{"formula": "hexagonal Sn2Ni3Cu3", "sg": "P-6m2", "case": "superlattice with 1/1 periodicity", "xc": "PBEsol", "reflectivity at 589 nm [%]": 53.58, "index of refraction at 589 nm": 2.539, "index of refraction at 193 nm": 1.496, "extinction coefficient k at 193 nm": 2.139}
{"formula": "rhombohedral Ni7Sr9O21", "sg": "R-3c", "xc": "HSE06", "maximum absolute local magnetic moment on Ni (atomic-sphere integration) [μ_B]": 1.70}
{"formula": "tetragonal Zn3BeS4", "sg": "I-42m", "xc": "PBEsol", "lowest zone-center optical phonon frequency (negative if imaginary) [1/cm]": 100.5, "average high-frequency dielectric constant": 5.928, "long-wavelength refractive index n∞ averaged over polarisation directions": 2.435, "Δn (ne − no)": -0.009}
{"formula": "MgNiZrO4", "sg": "P2/c", "xc": "r²SCAN+U", "formation energy [eV/atom]": -2.76}
{"formula": "Ge2Mo2N5", "sg": "P63/mmc", "xc": "r2SCAN", "B0 [GPa]": 110}
{"formula": "trigonal NbTaCuS4", "sg": "P3m1", "xc": "r²SCAN+rVV10", "elastic constant C11 [GPa]": 204, "elastic constant C12 [GPa]": 60.3, "elastic constant C13 [GPa]": 19.1, "elastic constant C33 [GPa]": 95.5}
{"formula": "SrNi(SO4)2", "sg": "R-3", "xc": "r²SCAN+U", "√⟨u_c²⟩ of O at 298 K [Å]": 0.104, "root-mean-square displacement of oxygen perpendicular to the c axis at 298 K [Å]": 0.092}
{"formula": "BiAsSe3", "sg": "R3m", "xc": "HSE06 + spin-orbit coupling", "S (undoped, 300 K) [uV/K]": -233, "S (undoped, 600 K) [uV/K]": -116, "S (undoped, 900 K) [uV/K]": -82}
{"formula": "Al0.4286N0.1429O0.4286 glass", "case": "Ti(Al)", "xc": "HSE06", "remark": "this method missed its lab check in oxides; a learned potential made the glass; only 2 of 6 sites gave a value", "standard deviation of the vertical 0 → -1 trap level above the valence band edge, taken over sites [eV]": 0.49}
{"formula": "monoclinic ZnAg3F6", "sg": "P2_1/c", "xc": "r2SCAN", "a-axis hole mass mh,a [m0]": 20, "hole mass along the b-axis [m0]": 35}
{"formula": "tetragonal Cu2PtMn", "sg": "I4/mmm", "xc": "PBEsol+SOC", "net magnetization [μB per atom]": 1.02}
{"formula": "orthorhombic Zn6Mg5", "sg": "Cmmm", "xc": "r2SCAN", "remark": "metallic, and in good metals electrons carry most of the heat", "B/G ratio": 1.60, "longitudinal sound velocity vL [km s⁻¹]": 4.96, "transverse speed of sound [km s⁻¹]": 2.89, "average sound velocity [km s⁻¹]": 3.21, "θD [K]": 369, "κph,min [W m-1 K-1]": 0.89}
{"formula": "monoclinic TiFeO3", "sg": "Cc", "xc": "r²SCAN+U", "average on-site force constant of Fe [N/m]": 157, "average on-site force constant of Ti [N/m]": 340, "average on-site force constant of O [N/m]": 192}
{"formula": "Pmmn TaNi3(010) on P4/nmm NaMgAs(001)", "xc": "r²SCAN+rVV10", "shortest film–substrate distance [Å]": 2.32, "interfacial dipole shift [eV]": 2.42}
{"formula": "rhombohedral Ga2Cu7Ca3", "sg": "R-3m", "xc": "r2SCAN", "atomic volume [Å^3/atom]": 16.5}
{"formula": "spinel Ga2MgO4", "sg": "Fd-3m", "case": "at T = 600 K", "xc": "r2SCAN", "phonon frequency below which 50% of the heat is carried for a grain size of 100 nm [1/cm]": 97, "phonon frequency below which 90% of the heat is carried for a grain size of 100 nm [1/cm]": 283}